Computed values

crystal; symmetry; system; method; remark; lowest stable charge [e]
ordered Hf0.5Zr0.5O2; Pc; (Al_{Zr}–Ta_{Hf}) defect complex, ordered mixed crystal; HSE06; "some electrons of Al_Zr–Ta_Hf(-5) may be the host's own; Al_Zr–Ta_Hf(-5) may not be converged; shallow levels aren't counted"; -5
quartz (silicon dioxide); P3_221; (Ga_{Si}–Cu_{i}) defect complex; HSE06; "the host may rearrange around Ga_Si–Cu_i(-2); shallow levels aren't counted"; -2
hexagonal germania; -; (Al_{Ge}–Y_{Ge}) defect complex; HSE06; "Al_Ge–Y_Ge can rearrange into a lower defect; shallow levels aren't counted"; -2
polar orthorhombic hafnia; Pca2_1; (La_{Hf}–La_{Hf}) defect complex; HSE06; shallow levels aren't counted; -2